[DFT-r2SCAN] Ca₃Sc₂Ge₃O₁₂ garnet: field gradient Vzz (Ca) = -2.48 ×10²¹ V/m², field gradient's asymmetry (Ca) = 0.16, quadrupole coupling size (Ca) = 2.45 MHz, highest NQR line (Ca) = 0.523 MHz, field gradient Vzz (Sc) = 0.88 ×10²¹ V/m², field gradient's asymmetry (Sc) = 0.00
[DFT-r2SCAN] GdRuCu in Imma: interband ε2 (0.5 eV) = 56, interband ε2 (0.75 eV) = 52, interband ε2 (1 eV) = 32, interband ε2 (1.25 eV) = 33, interband ε2 (1.5 eV) = 34, interband ε2 (2 eV) = 26
[r2SCAN+rVV10 with HSE06 band edges] BaTeS₃ in Pnma, substitutional La on the Ba site, at the chemical potential limit most favorable to the defect (remark: further charges may be stable): formation energy with Fermi level at valence band top (charge +1) = -0.43 eV, formation energy with Fermi level at valence band top (charge -1) = 3.15 eV
[DFT-r2SCAN] Sc3GaCN in P-3m1, Ge substituting for Ga, 1 in 6: substitution energy = -0.5 eV